DFT results

## HfTi2Mn (Immm)
r²SCAN results
450 nm reflectance: 59 %
550 nm reflectance: 57 %
633 nm reflectance: 57 %
650 nm reflectance: 57 %

## Zn3Al (C2/m)
r²SCAN results
450 nm reflectance: 77 %
550 nm reflectance: 74 %
633 nm reflectance: 90 %
650 nm reflectance: 91 %

## GdCu4Ag (F-43m)
r²SCAN results
450 nm reflectance: 53 %
550 nm reflectance: 54 %
633 nm reflectance: 60 %
650 nm reflectance: 60 %

## CrNiPd2 (P4/mmm)
r²SCAN results
450 nm reflectance: 55 %
550 nm reflectance: 57 %
633 nm reflectance: 60 %
650 nm reflectance: 61 %

## YP2 (P2_1/c)
r²SCAN results
450 nm reflectance: 42 %
550 nm reflectance: 41 %
633 nm reflectance: 43 %
650 nm reflectance: 43 %

## NiRu4Al5 (P4/mmm)
r²SCAN results
450 nm reflectance: 38 %
550 nm reflectance: 36 %
633 nm reflectance: 48 %
650 nm reflectance: 52 %

## Zr5Ir2 (C2/c)
r²SCAN results
450 nm reflectance: 46 %
550 nm reflectance: 53 %
633 nm reflectance: 56 %
650 nm reflectance: 56 %

## BaCu3As2 (C2/m)
r²SCAN results
450 nm reflectance: 40 %
550 nm reflectance: 39 %
633 nm reflectance: 36 %
650 nm reflectance: 35 %

## CoNi2 (Immm)
r²SCAN results
450 nm reflectance: 67 %
550 nm reflectance: 64 %
633 nm reflectance: 66 %
650 nm reflectance: 66 %

## Y3PdIn2Al3 (P-62m)
r²SCAN results
450 nm reflectance: 49 %
550 nm reflectance: 53 %
633 nm reflectance: 51 %
650 nm reflectance: 51 %

## PtPb (P6_3/mmc)
r²SCAN results
450 nm reflectance: 55 %
550 nm reflectance: 61 %
633 nm reflectance: 67 %
650 nm reflectance: 68 %

## PdAg2Zn4 (P2/m)
r²SCAN results
450 nm reflectance: 65 %
550 nm reflectance: 71 %
633 nm reflectance: 78 %
650 nm reflectance: 79 %

## Sc2IrGa (P4/mmm)
r²SCAN results
450 nm reflectance: 44 %
550 nm reflectance: 51 %
633 nm reflectance: 54 %
650 nm reflectance: 54 %

## SrMgRhGe2 (I-4m2)
r²SCAN results
450 nm reflectance: 46 %
550 nm reflectance: 40 %
633 nm reflectance: 36 %
650 nm reflectance: 37 %

## BaPd4Sn12 (Im-3)
r²SCAN results
450 nm reflectance: 63 %
550 nm reflectance: 66 %
633 nm reflectance: 64 %
650 nm reflectance: 64 %

## Ba2Zn3AlGe4 (P-4m2)
r²SCAN results
450 nm reflectance: 55 %
550 nm reflectance: 50 %
633 nm reflectance: 50 %
650 nm reflectance: 49 %